Be4Ge3Hf3LuSi in #187
functional: r2SCAN, harmonic
ratio of the lowest phonon gap's upper edge to its lower (1 if there is no gap) by r2SCAN: 1.12
zero-point energy by r2SCAN: 54.5 meV per atom
vibrational entropy at 298 K by r2SCAN: 296 J/(mol K)

Fe3Sn in #194
functional: PBEsol+DMFT
electronic heat capacity coefficient γ: 145.76 mJ/(mol K²)

Mg2NiSe4 in Imma
functional: PBEsol+DMFT
electronic heat capacity coefficient γ: 10.990 mJ/(mol K²)

Mg3Pd2Y2 in #12
functional: r²SCAN
energy above hull: 45 meV/atom
cohesive energy: 3.64 eV/atom
states at Fermi level: 0.48 per eV per atom
unenhanced Sommerfeld coefficient: 7.91 mJ/(mol K²)
density: 4.93 g/cm³

Al2Nb6Ni in #189
functional: r²SCAN
energy above hull: 97 meV/atom
cohesive energy: 5.79 eV/atom
states at Fermi level: 0.70 per eV per atom
unenhanced Sommerfeld coefficient: 14.76 mJ/(mol K²)
density: 7.29 g/cm³

BaBr2H6N2 in #166
functional: r2SCAN+rVV10
vibrational entropy (50 K): 35 J/(mol K)
vibrational entropy (100 K): 91 J/(mol K)
vibrational entropy (200 K): 177 J/(mol K)
vibrational entropy (298 K): 239 J/(mol K)
vibrational entropy (600 K): 361 J/(mol K)
vibrational entropy (1000 K): 463 J/(mol K)

Ir7Sc4Si6 in #229
functional: r²SCAN
volume at 300 K: 15.32 Å³/atom
density at 300 K: 10.80 g/cm³
static bulk modulus: 203 GPa
bulk modulus at 0 K: 200 GPa
bulk modulus at 300 K: 196 GPa
heat capacity at constant pressure at 300 K: 391 J/(mol K)

CrCo2Ni9 in P4/mmm
functional: r²SCAN
energy above hull: 35 meV/atom
cohesive energy: 4.54 eV/atom
states at Fermi level: 1.09 per eV per atom
unenhanced Sommerfeld coefficient: 30.8 mJ/(mol K²)
density: 8.95 g/cm³

As2PtSi3 in #1
functional: r²SCAN
vibrational entropy (50 K): 10.2 J/(mol K)
vibrational entropy (100 K): 39.6 J/(mol K)
vibrational entropy (200 K): 100.8 J/(mol K)
vibrational entropy (298 K): 149.4 J/(mol K)
vibrational entropy (600 K): 246.0 J/(mol K)
vibrational entropy (1000 K): 320.4 J/(mol K)

MnSbTe3 in #62
functional: r2SCAN+rVV10
energy above hull: 25 meV/atom
cohesive energy: 3.03 eV/atom
states at Fermi level: 0.26 per eV per atom
unenhanced Sommerfeld coefficient: 3.10 mJ/(mol K²)
density: 6.29 g/cm³
formation energy with spin-orbit coupling: -0.270 eV/atom

Nb4AlSn in I422
functional: PBEsol+DMFT
electronic heat capacity coefficient γ: 14.718 mJ/(mol K²)

MnPt2Rh in #123
functional: r²SCAN
energy above hull: 10 meV/atom
cohesive energy: 5.45 eV/atom
states at Fermi level: 0.76 per eV per atom
unenhanced Sommerfeld coefficient: 7.20 mJ/(mol K²)
density: 15.64 g/cm³
formation energy with spin-orbit coupling: -0.432 eV/atom